Calculations on Ca4VF10 in #12 with r2SCAN+U yield a one-dimensional rms displacement of Ca atoms at 298 K of 0.080 angstrom, a one-dimensional rms displacement of V atoms at 298 K of 0.080 angstrom and a one-dimensional rms displacement of F atoms at 298 K of 0.096 angstrom. With r2SCAN+rVV10, we obtain for NiBi3 in #62 a one-dimensional rms displacement of Ni atoms at 298 K of 0.121 angstrom and a one-dimensional rms displacement of Bi atoms at 298 K of 0.143 angstrom. Calculations on ferropseudobrookite (FeTi2O5) with r2SCAN+U yield a one-dimensional rms displacement of Fe atoms at 298 K of 0.077 angstrom, a one-dimensional rms displacement of Ti atoms at 298 K of 0.067 angstrom and a one-dimensional rms displacement of O atoms at 298 K of 0.083 angstrom. Calculations on NaNO2 in Imm2 with r²SCAN yield a one-dimensional rms displacement of Na atoms at 298 K of 0.144 angstrom, a one-dimensional rms displacement of N atoms at 298 K of 0.143 angstrom and a one-dimensional rms displacement of O atoms at 298 K of 0.155 angstrom. With r²SCAN, we obtain for AgAuP3 in C2/m a one-dimensional rms displacement of Ag atoms at 298 K of 0.145 angstrom, a one-dimensional rms displacement of Au atoms at 298 K of 0.112 angstrom and a one-dimensional rms displacement of P atoms at 298 K of 0.093 angstrom. Calculations on orthorhombic EuF3 with r²SCAN yield a one-dimensional rms displacement of Eu atoms at 298 K of 0.068 angstrom and a one-dimensional rms displacement of F atoms at 298 K of 0.097 angstrom. With r2SCAN+rVV10, we obtain for FePd2O6 in #162 a one-dimensional rms displacement of Fe atoms at 298 K of 0.086 angstrom, a one-dimensional rms displacement of Pd atoms at 298 K of 0.075 angstrom and a one-dimensional rms displacement of O atoms at 298 K of 0.090 angstrom. Calculations on ScHf4N5 in #87 with r²SCAN yield a one-dimensional rms displacement of Sc atoms at 298 K of 0.056 angstrom, a one-dimensional rms displacement of Hf atoms at 298 K of 0.051 angstrom and a one-dimensional rms displacement of N atoms at 298 K of 0.060 angstrom. With r²SCAN, we obtain for ScNbNi2Sn2 in #160 a one-dimensional rms displacement of Sc atoms at 298 K of 0.071 angstrom, a one-dimensional rms displacement of Nb atoms at 298 K of 0.062 angstrom, a one-dimensional rms displacement of Ni atoms at 298 K of 0.067 angstrom and a one-dimensional rms displacement of Sn atoms at 298 K of 0.066 angstrom. Calculations on ordered Hf0.5Zr0.5SiO4 in #119 with r²SCAN yield a one-dimensional rms displacement of Hf atoms at 298 K of 0.051 angstrom, a one-dimensional rms displacement of Zr atoms at 298 K of 0.051 angstrom, a one-dimensional rms displacement of Si atoms at 298 K of 0.053 angstrom and a one-dimensional rms displacement of O atoms at 298 K of 0.072 angstrom. With r²SCAN, we obtain for RbZn(HSeO3)2Cl in P2/c a one-dimensional rms displacement of Rb atoms at 298 K of 0.149 angstrom, a one-dimensional rms displacement of Zn atoms at 298 K of 0.127 angstrom, a one-dimensional rms displacement of H atoms at 298 K of 0.183 angstrom, a one-dimensional rms displacement of Se atoms at 298 K of 0.125 angstrom, a one-dimensional rms displacement of Cl atoms at 298 K of 0.164 angstrom and a one-dimensional rms displacement of O atoms at 298 K of 0.145 angstrom. With r²SCAN, we obtain for FeSi-type PdGa a one-dimensional rms displacement of Pd atoms at 298 K of 0.079 angstrom and a one-dimensional rms displacement of Ga atoms at 298 K of 0.086 angstrom. With r2SCAN+U, we obtain for Sr2FeGaO5 in #36 a one-dimensional rms displacement of Sr atoms at 298 K of 0.082 angstrom, a one-dimensional rms displacement of Fe atoms at 298 K of 0.078 angstrom, a one-dimensional rms displacement of Ga atoms at 298 K of 0.074 angstrom and a one-dimensional rms displacement of O atoms at 298 K of 0.088 angstrom. With r2SCAN+rVV10, we obtain for full-Heusler Ba2AuSb a one-dimensional rms displacement of Ba atoms at 298 K of 0.122 angstrom, a one-dimensional rms displacement of Au atoms at 298 K of 0.179 angstrom and a one-dimensional rms displacement of Sb atoms at 298 K of 0.113 angstrom. Calculations on Sr2YNbO6 in P21/c with r²SCAN yield a one-dimensional rms displacement of Sr atoms at 298 K of 0.088 angstrom, a one-dimensional rms displacement of Y atoms at 298 K of 0.064 angstrom, a one-dimensional rms displacement of Nb atoms at 298 K of 0.058 angstrom and a one-dimensional rms displacement of O atoms at 298 K of 0.092 angstrom. Calculations on InSbS in C2/m with r2SCAN+rVV10 yield a one-dimensional rms displacement of In atoms at 298 K of 0.133 angstrom, a one-dimensional rms displacement of Sb atoms at 298 K of 0.138 angstrom and a one-dimensional rms displacement of S atoms at 298 K of 0.132 angstrom.